optB88-vdW predicts that C<sub>8</sub>H<sub>6</sub>Se<sub>2</sub> [P2<sub>1</sub>/c] (remark: doubtful: the result may have an error that comes from the set-up or the analysis) has a m<sub>e</sub>* of 6.57 m_0.